Computed values

formula; space group; method; remark; result
Ga8In7Hf24B24; No. 150; r2SCAN; -; unit cell volume (Z = 1) 919.2 Å³
V4CN; P-3m1; BEEF-vdW; -; "unit cell volume 64.59 Å³; number of atoms in the cell 6; volume per atom 10.77 Å³"
Sc4In2GaN7; I4mm; r2SCAN; -; "unit cell volume 324.8 Å³; number of formula units Z 2; volume per atom 11.60 Å³"
CuCoY2O6; No. 148; PBEsol; -; "unit cell volume (hexagonal axes) 311.3 Å³; number of atoms in the cell 30; volume per atom 10.38 Å³"
SrFeCoSi2; I-4m2; HISS; -; unit cell volume (Z = 2) 166.6 Å³
zinc indium selenide; No. 82; rev-vdW-DF2; -; "unit cell volume 385.9 Å³; number of formula units Z 2; volume per atom 27.56 Å³"
Al2InN2P; No. 8; HSE06; -; unit cell volume (12 atoms) 181.9 Å³
Ta2Pr2CaN6; No. 139; r2SCAN; -; "unit cell volume 321.4 Å³; number of atoms in the cell 22"
Fe2Co2Mg3O8; No. 12; r²SCAN+U; -; "unit cell volume 293.7 Å³; number of atoms in the cell 30; volume per atom 9.790 Å³"
Al3NiW2; No. 166; EAM (force field); doubtful: it relaxed to a cell whose proportions differ from the given one's by over 8%; "unit cell volume (hexagonal axes, 18 atoms) 274.9 Å³; volume per atom 15.27 Å³"
indium monosulfide; No. 160; CHGNet 0.3.0+D3(BJ) (machine-learned potential); -; unit cell volume (hexagonal axes, 12 atoms) 313.8 Å³
Hg5Rh12Sc9; No. 65; r2SCAN; -; unit cell volume (Z = 2) 889.7 Å³
Sn4Si; No. 15; r2SCAN; -; "unit cell volume 5122 Å³; number of formula units Z 32"
lonsdaleite silicon; -; PET-OMat-S (machine-learned potential); -; unit cell volume (4 atoms) 81.68 Å³
CsCl-type ZnSc; -; r2SCAN; -; "unit cell volume 36.94 Å³; number of formula units Z 1"
AlCu2; No. 139; PBEsol; -; unit cell volume (Z = 2) 73.38 Å³
GaLaTeO6; No. 149; HSE06; -; unit cell volume (9 atoms) 119.9 Å³
MnCaF6; No. 12; r²SCAN+rVV10; doubtful: it relaxed to a cell whose proportions differ from the given one's by over 8%; "unit cell volume (Z = 2) 230.6 Å³; volume per atom 14.41 Å³"
AlAu2Ag6; No. 71; EAM (force field); -; "unit cell volume 302.4 Å³; number of formula units Z 2; volume per atom 16.80 Å³"
Cr2NiB2; Immm; MACE-MPA-0 (machine-learned potential); -; "unit cell volume 87.30 Å³; number of atoms in the cell 10; volume per atom 8.730 Å³"
GaIrLa2Sb; No. 123; r²SCAN+rVV10; -; "unit cell volume 144.4 Å³; number of atoms in the cell 5"
Bi4O5S; No. 37; r2SCAN; -; unit cell volume (160 atoms) 2875 Å³
Hf2Au2Rb2PN3; No. 42; PBEsol; -; "unit cell volume 986.2 Å³; number of formula units Z 4"
LuAgCu4S4; P21/c; HSE06; -; "unit cell volume (40 atoms) 672.8 Å³; volume per atom 16.82 Å³"